According to time-dependent r2SCAN, tetragonal Zr₅Al₃ (space group I4/mcm, No. 140) has a main peak of electron energy loss by TDDFT of 16.3 eV. According to time-dependent r2SCAN, TmRuPO (space group P4/nmm) has a main peak of electron energy loss by TDDFT of 21.0 eV.